First-principles data

According to DFT (r2SCAN), Ti2Te in I4/mmm, no. 139 has a σ_abs/V for a small spherical nanoparticle in water at λ = 400–700 nm of 11 μm²/μm³ and a σ_abs/V for a small spherical nanoparticle in water at λ = 700–1350 nm of 4.6 μm²/μm³.

At the DFT (r2SCAN) level, YSi2 in P6/mmm, no. 191 shows a σ_abs/V for a small spherical nanoparticle in water at λ = 400–700 nm of 13 μm²/μm³ and a σ_abs/V for a small spherical nanoparticle in water at λ = 700–1350 nm of 3.8 μm²/μm³.

At the DFT (r2SCAN) level, Ta2NbB2 in P4/mbm, no. 127 shows a σ_abs/V for a small spherical nanoparticle in water at λ = 400–700 nm of 12 μm²/μm³ and a σ_abs/V for a small spherical nanoparticle in water at λ = 700–1350 nm of 4.6 μm²/μm³.

At the DFT (r2SCAN) level, Zr4InAlN2 in P-6m2, no. 187 shows a σ_abs/V for a small spherical nanoparticle in water at λ = 400–700 nm of 14 μm²/μm³ and a σ_abs/V for a small spherical nanoparticle in water at λ = 700–1350 nm of 5.3 μm²/μm³.

According to DFT (r2SCAN), AcMg2Ag in Cmcm, no. 63 has a σ_abs/V for a small spherical nanoparticle in water at λ = 400–700 nm of 17 μm²/μm³ and a σ_abs/V for a small spherical nanoparticle in water at λ = 700–1350 nm of 4.4 μm²/μm³.

At the DFT (r2SCAN) level, HfZr2Pt in P4/mmm shows a σ_abs/V for a small spherical nanoparticle in water at λ = 400–700 nm of 16 μm²/μm³ and a σ_abs/V for a small spherical nanoparticle in water at λ = 700–1350 nm of 4.1 μm²/μm³.

At the r²SCAN+rVV10 level, Y6Rh2AsTe3 in C2/m shows a σ_abs/V for a small spherical nanoparticle in water at λ = 400–700 nm of 12 μm²/μm³ and a σ_abs/V for a small spherical nanoparticle in water at λ = 700–1350 nm of 8.8 μm²/μm³.

According to DFT (r2SCAN), Ti4CrCo3 in P4/mmm, no. 123 has a σ_abs/V for a small spherical nanoparticle in water at λ = 400–700 nm of 7.7 μm²/μm³ and a σ_abs/V for a small spherical nanoparticle in water at λ = 700–1350 nm of 5.5 μm²/μm³.